Rb₃MoF₈ (space group No. 36)
functional: HSE06
computed minimum direct energy gap: 2.24 eV

Na₃Ce₃SnS₈ (space group No. 166)
functional: HSE06
computed minimum direct energy gap: 1.14 eV

C₇H₆BNO₃ (space group No. 14)
functional: HSE06
computed minimum direct energy gap: 4.47 eV
computed band gap including spin-orbit coupling: 4.45 eV

CaMoO₃ (space group No. 15)
functional: HSE06
computed minimum direct energy gap: 1.33 eV

PbSbTeSeI (space group No. 166)
functional: HSE06
computed minimum direct energy gap: 0.80 eV

Ba₃DyInS₆ (space group No. 167)
functional: HSE06
remark: 4f levels left out
computed minimum direct energy gap: 3.64 eV

RbHS₃ (space group No. 4)
functional: HSE06
computed minimum direct energy gap: 2.98 eV
computed band gap including spin-orbit coupling: 2.98 eV

K3TbSi3O8(OH)2 (space group Pnma)
functional: HSE06
remark: 4f levels left out
computed minimum direct energy gap: 6.50 eV

Ca₅Ga₂P₆ (space group No. 55)
functional: HSE06
computed minimum direct energy gap: 0.94 eV
computed band gap including spin-orbit coupling: 0.95 eV

Sr₂TmBiO₆ (space group No. 148)
functional: HSE06
remark: 4f levels left out
computed minimum direct energy gap: 4.04 eV
computed band gap including spin-orbit coupling: 3.84 eV
computed direct band gap with SOC: 4.06 eV

SmBiTe3 (space group R3m)
functional: HSE06
remark: 4f levels left out
computed minimum direct energy gap: 1.42 eV

Ga₂AlTe₃ (space group No. 12)
functional: HSE06
computed minimum direct energy gap: 2.01 eV
computed band gap including spin-orbit coupling: 1.87 eV
computed direct band gap with SOC: 1.94 eV

KLiZn2O3 (space group P42/mnm)
functional: HSE06
computed minimum direct energy gap: 3.60 eV
computed band gap including spin-orbit coupling: 3.59 eV

Rb₂GeBr₄ (space group No. 62)
functional: r2SCAN
computed minimum direct energy gap: 3.72 eV

ScCm₂TaO₇ (space group No. 74)
functional: HSE06
computed minimum direct energy gap: 4.45 eV
computed band gap including spin-orbit coupling: 3.96 eV

In3SeF7 (space group P3m1)
functional: HSE06
computed minimum direct energy gap: 3.96 eV
computed band gap including spin-orbit coupling: 3.79 eV

Au₂SnF₈ (space group No. 12)
functional: HSE06
computed minimum direct energy gap: 2.82 eV
computed band gap including spin-orbit coupling: 2.70 eV

InGeSe₃ (space group No. 162)
functional: HSE06
computed minimum direct energy gap: 1.71 eV

In₂GeS₄ (space group No. 62)
functional: HSE06
computed minimum direct energy gap: 1.29 eV
computed band gap including spin-orbit coupling: 1.29 eV

BaMgHF₃ (space group No. 63)
functional: HSE06
computed minimum direct energy gap: 6.20 eV
computed band gap including spin-orbit coupling: 6.06 eV

Sr₁₄Sn₃P₁₂ (space group No. 146)
functional: HSE06
computed minimum direct energy gap: 1.69 eV
computed band gap including spin-orbit coupling: 1.69 eV
computed direct band gap with SOC: 1.69 eV

RbP4N7 (space group Pnma)
functional: HSE06
computed minimum direct energy gap: 5.37 eV
computed band gap including spin-orbit coupling: 5.32 eV

Cs₄Hg₃Br₁₀ (space group No. 139)
functional: HSE06
computed minimum direct energy gap: 1.36 eV
computed band gap including spin-orbit coupling: 0.09 eV
computed direct band gap with SOC: 1.16 eV

C₁₈H₁₆Cl₂N₄Pd (space group No. 2)
functional: HSE06
computed minimum direct energy gap: 4.16 eV
computed band gap including spin-orbit coupling: 4.05 eV

K₂Li₂CeS₄ (space group No. 12)
functional: HSE06
computed minimum direct energy gap: 2.46 eV
computed band gap including spin-orbit coupling: 2.11 eV

K₃BiO₃ (space group No. 217)
functional: HSE06
computed minimum direct energy gap: 4.09 eV
computed band gap including spin-orbit coupling: 3.92 eV

MgZn₄Se₅ (space group No. 119)
functional: HSE06
computed minimum direct energy gap: 2.65 eV
computed band gap including spin-orbit coupling: 2.51 eV

Ag₆Se₂ClF (space group No. 146)
functional: HSE06
computed minimum direct energy gap: 1.64 eV
computed band gap including spin-orbit coupling: 1.01 eV

LiPb₂B₅O₁₀ (space group No. 11)
functional: r2SCAN
computed minimum direct energy gap: 4.19 eV
computed band gap including spin-orbit coupling: 3.56 eV

TlVHCl6 (space group P1)
functional: HSE06
computed minimum direct energy gap: 2.41 eV
computed band gap including spin-orbit coupling: 2.34 eV

TlNdSe₂ (space group No. 166)
functional: HSE06
remark: 4f levels left out
computed minimum direct energy gap: 2.44 eV
computed band gap including spin-orbit coupling: 1.63 eV

Y₂Mo₃O₁₂ (space group No. 15)
functional: r2SCAN+U
computed minimum direct energy gap: 3.66 eV
computed band gap including spin-orbit coupling: 3.60 eV
experiment: Y2Mo3O12 (phase not stated): optical gap = 4.1 eV (undoped, sol-gel sample, absorbs water, optical absorption)